First-principles data

PBEsol run on hexagonal KCaYF6 (P-6) finished: unit cell volume (Z = 1) = 117.3 Å³
r2SCAN+rVV10 run on La16CoTe15 (Im-3m) finished: unit cell volume = 2144 Å³, number of atoms in the cell = 64
HSE06+D3 run on orthorhombic Ba3P3O10Cl (Pca21) finished: unit cell volume = 1101 Å³, number of formula units Z = 4, volume per atom = 16.19 Å³
PBEsol run on cubic Ru2Cu (Fm-3m) finished: unit cell volume = 173.7 Å³, number of atoms in the cell = 12, volume per atom = 14.47 Å³
r²SCAN run on cubic Ti2CoCu (Fm-3m) finished: unit cell volume = 216.3 Å³, number of formula units Z = 4
r2SCAN+D3(BJ) run on CdHOF (Pmn21) finished: unit cell volume (Z = 2) = 91.02 Å³
PBEsol run on tetragonal Cs2CdF4 (I4/mmm) finished: unit cell volume = 291.3 Å³, number of atoms in the cell = 14
PBEsol run on monoclinic VNbO5 (Pm) finished: unit cell volume = 85.61 Å³, number of formula units Z = 1
r²SCAN run on cubic BaLa2O4 (Fd-3m) finished: unit cell volume (56 atoms) = 1155 Å³, volume per atom = 20.63 Å³
r²SCAN run on Bi8TiF6 (C2/m) finished: unit cell volume (Z = 4) = 1589 Å³
HSE06 run on orthorhombic MgZn2NiO4 (Cmmm) finished: unit cell volume (16 atoms) = 151.8 Å³
r2SCAN+rVV10 run on monoclinic Cd2Ge2Sb3P (C2) finished: unit cell volume = 457.4 Å³, number of formula units Z = 2
PET-OMat-S (machine-learned potential) run on cubic CoCu2 (Fm-3m) finished: unit cell volume = 166.1 Å³, number of atoms in the cell = 12, volume per atom = 13.84 Å³
PBEsol run on hexagonal TiTaCu2 (P-6m2) finished: unit cell volume (Z = 1) = 57.96 Å³, volume per atom = 14.49 Å³
optB88-vdW run on orthorhombic SrO2 (Immm) finished: unit cell volume = 92.64 Å³, number of atoms in the cell = 6
r²SCAN run on trigonal Ge3C (P3m1) finished: unit cell volume = 68.45 Å³, number of atoms in the cell = 4, volume per atom = 17.11 Å³